Calculated properties

Within GGA-PBEsol, Cu3Au-type PdCu3 ([111] axis strained by -3%, remaining dimensions unchanged) is found to have a density of states within about 0.2 eV of the Fermi level of 0.347 states/eV per atom, a mean Fermi velocity of 7.175 10⁵ m/s, an energy relative to the unstrained cell of 11.23 meV/atom and a uniaxial stress, positive in tension of -9.946 GPa. Ca2Mo3O8 (space group P-1) (calculated at 600 K) was studied in r2SCAN+U, where its lattice thermal conductivity within one 100 nm grain (a) equals 2.9 W/(m K), its lattice thermal conductivity within one 100 nm grain (b) equals 4.0 W/(m K) and its lattice thermal conductivity within one 100 nm grain (c) equals 2.7 W/(m K). Fe2MnAl (space group P4mm) was studied in r²SCAN, where its shear modulus equals 49.9 GPa, its Young's modulus equals 131 GPa, its Poisson ratio equals 0.31, its density equals 6.30 g/cm³, its hydrostatic bulk modulus equals 116 GPa and its universal anisotropy index equals 5.8. A random substitutional alloy of (Ga0.75Co0.25)2O3 (space group C2/m) was studied in r²SCAN, where its mean nearest neighbour distances (Ga–O) equals 1.93 Å and its mean nearest neighbour distances (Co–O) equals 1.90 Å.